DFT results

Task: estimate the HSE06 hybrid DFT result for CrMn2Pb2O9 (space group P-1).
Answer: electronic permittivity 5.51, refractive index 2.35, birefringence 0.230, reflectance below the gap 0.162 and electronic polarisability 26.3 Å³ per formula unit

Task: estimate the DFT (PBEsol) result for CuCo4Ta (space group F-43m).
Answer: density of states within about 0.2 eV of the Fermi level 1.341 states/eV per atom, spin polarisation near the Fermi level -53.23 % and largest spin moment on one atom 0.743 μB

Task: estimate the r2SCAN meta-GGA result for Ga3AgCa2 (space group Fmmm).
Answer: states at the Fermi level 0.41 per eV per atom

Task: estimate the HSE06+D3 result for C20H10N2 (space group P-1) (pressure: 6 GPa) (remark: doubtful: the cell isn't fully relaxed).
Answer: theoretical smallest direct gap 1.151 eV

Task: estimate the DFT-LDA result for RuK2I6 (space group Fm-3m) (remark: doubtful: it includes the strain energy of another functional's geometry).
Answer: formation energy -0.95 eV/atom

Q: What does r2SCAN meta-GGA give for Zr5Ge4 (space group P4_12_12)?
A: The ratio of the second-greatest to the greatest of the three principal plasma energies is 1, the share of sunlight that a flat surface absorbs is 49 %, the transmittance of daylight through a film 10 nm thick is 26 %, the plasmonic quality −ε1/ε2 at 633 nm is 0.00, the reflectance at 633 nm is 48 % and the contrast of the reflectance between polarisations at 633 nm is 2 points.

Task: estimate the HSE06 hybrid DFT result for Tl3RbI4 (space group Cmmm).
Answer: theoretical widest gap near the Fermi level 3.067 eV and theoretical gap between filled and empty levels 3.067 eV

Q: What does B3LYP give for gamma-SeO2 (space group Pmc21)?
A: The theoretical smallest direct gap is 5.653 eV.

Task: estimate the r2SCAN meta-GGA result for Ta2N (ditantalum nitride) (space group P-3m1).
Answer: tensile strain at the peak stress 24 % and ideal tensile strength along c 45.5 GPa

Q: What does PBEsol+DMFT at 600 K with a fixed double counting give for Ga2Co3Sb2 (space group Immm)?
A: The magnetic ions' share of the states at the poorer edge of the gap by DMFT, taken as 0 if there is no gap or a wide band sets it is 0.00 % and the mean lasting moment of the Co atoms by DMFT is 0.26 μB.

Task: estimate the r2SCAN+U result for CaFeTeO6 (space group P312).
Answer: energy above hull 33 meV/atom, density 4.65 g/cm³ and formation energy with spin-orbit coupling -1.812 eV/atom

Task: estimate the vdW-DF3-opt2 result for VSn (space group P6/mmm).
Answer: formation energy -0.04 eV/atom

Task: estimate the r2SCAN+rVV10 result for Cd2HgTe3 (space group Cmc2_1).
Answer: rms displacement along one axis at 0 K (Hg) 0.049 Å, rms displacement along one axis at 0 K (Cd) 0.050 Å and rms displacement along one axis at 0 K (Te) 0.043 Å

Q: What does r2SCAN+U and HSE06 give for Ni2NbBO6 (space group Pnma)?
A: The strongest infrared line is 1013 cm-1, the strongest infrared line's intensity is 1320 km/mol, the total infrared intensity is 9265 km/mol and the highest polar longitudinal frequency is 1115 cm-1.

Task: estimate the vdW-DF2 result for perovskite samarium scandate.
Answer: elastic constant C33 264 GPa, elastic constant C44 80.3 GPa and elastic constant C66 96.6 GPa

Task: estimate the r2SCAN+rVV10 result for Fm-3m Au(111) on C2/c YNbO4(010) (remark: this method failed a lab check: work of separation).
Answer: work of separation 0.518 J/m²

Task: estimate the r2SCAN meta-GGA result for La3YMn4Si4 (space group P4mm).
Answer: bulk modulus 66 GPa

Q: What does B3LYP give for Au2MgF12 (space group P-4m2)?
A: The theoretical smallest direct gap is 3.542 eV.

Task: estimate the r2SCAN+rVV10 result for UScLiSe4 (space group Imma).
Answer: electron mass (along c) 3.8 m_e, electron mass (along b) 5.4 m_e and electron mass (along a) 7.2 m_e

Q: What does r2SCAN meta-GGA give for ThK2F7 (space group C2/c)?
A: The net spin moment (with spin-orbit coupling) is 1.00 μB per formula unit.

Q: What does r2SCAN + SOC give for Cd2BaGe2 (space group I4/mmm) (remark: The undoped crystal's own electrons and holes change the coefficient by 10 μV/K or more up to 10²¹ per cm³ at 300 K, up to 10²¹ at 600 K and up to 10²¹ at 900 K, and the second set's often at heavier doping and lower temperature too. Those values, of which some even have their sign reversed, hang on the overlap, and on giving electrons and holes the same relaxation time. r2SCAN can close a real gap)?
A: The undoped conductivity over relaxation time (300 K) is 200 ×10¹⁸ per Ω m s, the undoped conductivity over relaxation time (600 K) is 210 ×10¹⁸ per Ω m s and the undoped conductivity over relaxation time (900 K) is 220 ×10¹⁸ per Ω m s.

Q: What does r2SCAN meta-GGA give for Sn3GaTi5 (space group P6_3/mcm)?
A: The states at Fermi level with spin-orbit coupling is 0.68 per eV per atom.

Q: What does r2SCAN meta-GGA give for Y2SbTe (space group C2/m)?
A: The volume is 29.7 Å³/atom.

Task: estimate the r2SCAN meta-GGA result for SnCuY3S7 (space group P6_3) (at 300 kelvin).
Answer: lattice thermal conductivity within one 100 nm grain (a) 0.89 W/(m K), lattice thermal conductivity within one 100 nm grain (b) 0.89 W/(m K) and lattice thermal conductivity within one 100 nm grain (c) 1.1 W/(m K)